AuSb2Se in C2/m, monoclinic by r2SCAN -> resistivity times mean free path along worst axis 8.76 ×10⁻¹⁶ Ω m²